At the r2SCAN+rVV10 level, AuSeO₃ [P1̄] shows an elastic constant (C44) of 19.1 GPa, an elastic constant (C55) of 35.3 GPa, an elastic constant (C66) of 13.4 GPa, an elastic constant (C14) of -4.5 GPa, an elastic constant (C15) of -11.4 GPa and an elastic constant (C16) of 2.4 GPa. At the r²SCAN level, Pd₉Fe₂Sc [P4/mmm] shows an elastic constant (C11) of 232 GPa, an elastic constant (C12) of 148 GPa, an elastic constant (C13) of 149 GPa, an elastic constant (C33) of 233 GPa, an elastic constant (C44) of 93.4 GPa and an elastic constant (C66) of 93.2 GPa. According to r2SCAN+U, CoBO3 [P-1] has an elastic constant (C44) of 24.4 GPa, an elastic constant (C55) of 62.2 GPa, an elastic constant (C66) of 26.1 GPa, an elastic constant (C14) of -21.6 GPa, an elastic constant (C15) of -48.1 GPa and an elastic constant (C16) of 5.8 GPa. According to r²SCAN, Al₂Ti₅ [C2/m] has an elastic constant (C44) of 103 GPa, an elastic constant (C55) of 58.4 GPa, an elastic constant (C66) of 102 GPa, an elastic constant (C15) of -17.0 GPa, an elastic constant (C25) of -2.2 GPa and an elastic constant (C35) of 22.5 GPa.